Simulation summary

Crystal, Space group, Method, Result
GaAl3Sb4, Cm, r2SCAN, lowest optical phonon at the zone centre (negative if imaginary) 46.12 cm⁻¹; mean linear thermal expansion coefficient at 300 K 4.380 10⁻⁶/K; mean Grüneisen parameter at 300 K 0.558; heat capacity at constant pressure at 300 K 184.08 J/(mol K); entropy at 298.15 K 271.20 J/(mol K)
Ca₄AuInN₂, No. 38, r2SCAN, energy above hull 30 meV/atom; cohesive energy 3.82 eV/atom; states at Fermi level 0.22 per eV per atom; unenhanced Sommerfeld coefficient 4.16 mJ/(mol K²); density 4.95 g/cm³; formation energy with spin-orbit coupling -0.852 eV/atom